First-principles data

When MgZnTe2 (space group Cm) is calculated with r2SCAN+rVV10 and r2SCAN (remark: signs depend on the cell's orientation), the piezoelectric modulus e31 is -0.07 C/m², the piezoelectric modulus e32 is 0.03 C/m², the piezoelectric modulus e33 is 0.06 C/m² and the piezoelectric modulus e35 is 0.00 C/m².